First-principles data

Sr3As2 (strontium arsenide) (P-3m1) by AM05 (remark: doubtful: it includes the strain energy of another functional's geometry) → formation energy -1.06 eV per atom; vs experiment: Sr3As2 (phase not stated): formation enthalpy -147.3 kcal/mol (298 K)
2H-silver aluminate, Sr replacing Ag, in equilibrium with the phases into which the crystal would decompose by r2SCAN with HSE06 band edges (remark: further charges may be stable) → formation energy with Fermi level in mid gap 3.67 eV
BaMn(PO4)2 (C2/m) by r2SCAN+U → elastic constant (C46) -5.6 GPa
sodium boride (NaB6) (Pm-3m) by PBEsol → theoretical band gap 0.00 eV
scandium carbide (Sc5C) (R-3m) by r2SCAN → magnetisation 0.21 T, spin polarisation at Fermi level 6 %
CrRh5Ga4 (Pmmm) by r2SCAN → formation energy -0.62 eV per atom
SrCu2O3 (Cmmm) by an independent-particle absorption spectrum (r2SCAN+U) → limiting solar efficiency of a film 100 nm thick 16.8 %
intermetallic TaNb6In (Pm-3), Ag replacing In, 1 in 4 by PBEsol → density of states within about 0.4 eV of the Fermi level 1.022 states/eV per atom